r2SCAN+rVV10 with HSE06 band edges run on KDyS2 (R-3m), dysprosium vacancy (remark: further charges may be stable) finished: unpaired electrons outside 4f shells (charge +3) = 0.00, unpaired electrons outside 4f shells (charge +1) = 0.00, unpaired electrons outside 4f shells (charge -2) = 1, unpaired electrons outside 4f shells (charge -3) = 0.00
r2SCAN with HSE06 band edges run on HgCdO2 (R-3m), substitutional erbium on the mercury site finished: unpaired electrons outside 4f shells (charge +1) = 0.00, unpaired electrons outside 4f shells (charge 0) = 1
r2SCAN with HSE06 band edges run on α-TeO2 (P4_12_12), substitutional holmium on the tellurium site finished: unpaired electrons outside 4f shells (charge +2) = 1, unpaired electrons outside 4f shells (charge +1) = 0.00, unpaired electrons outside 4f shells (charge -1) = 0.00
r2SCAN with HSE06 band edges run on CaZr2TeO8 (Cmmm), substitutional holmium on the calcium site finished: unpaired electrons outside 4f shells (charge +1) = 0.00, unpaired electrons outside 4f shells (charge 0) = 1, unpaired electrons outside 4f shells (charge -1) = 0.00